DFT results

Tl2CdSnTe4 in I-42m, (100) surface, ending in 2 Te over Tl2CdSn, from the bulk band edges / r²SCAN+rVV10 / surface EA: 4.80 eV
orthorhombic CrMnFe2 in Immm, No. 71 / r²SCAN / magnitude of e²qQ/h at the Mn site: 35.5 MHz / Mn NQR frequency ν_NQR (highest line): 9.84 MHz / principal EFG component V_zz at the Fe site: 3.78 ×10²¹ V/m² / asymmetry parameter of the electric field gradient at Fe: 0.49